| compound | symmetry | method | width of the hyperbolic frequency range [eV] | average interband dielectric loss factor ε″ over the 800–2500 nm band |
|---|---|---|---|---|
| orthorhombic Mg2Ag7Zn2 | No. 44 | r2SCAN | 0.00 | 47 |
| LaPdGa2Ge | Imm2 | r2SCAN | 0.08 | 33 |
| hexagonal LaCu3Au2 | No. 191 | r2SCAN | 0.00 | 31 |
| orthorhombic LaAu3Zn2 | No. 63 | r2SCAN | 0.00 | 48 |
| Sc2RhSn6 | Cmmm | r2SCAN | 0.00 | 38 |
| orthorhombic ZrTaCr | No. 74 | r2SCAN | 0.00 | 41 |
| orthorhombic Y2NiZn | No. 38 | r2SCAN | 0.00 | 44 |
| Ti2MoFe | P4/mmm | r2SCAN | 0.00 | 55 |
| tetragonal Ni5Rh4 | No. 139 | r2SCAN | 0.00 | 63 |
| monoclinic Mg3AgAu | No. 12 | r2SCAN | 0.00 | 37 |
| orthorhombic Ca3Ag2Au | No. 65 | r2SCAN | 0.00 | 6.2 |
| monoclinic La3Al4Ge2 | No. 12 | r2SCAN | 0.00 | 25 |
| hexagonal YNi2Si | No. 194 | r2SCAN | 0.00 | 19 |
| Ta2Nb4W | P-1 | r2SCAN | 0.00 | 21 |
| monoclinic Ag6ZnAl5 | No. 12 | r2SCAN | 0.00 | 43 |
| orthorhombic RhAuSn4 | No. 55 | r2SCAN | 0.00 | 51 |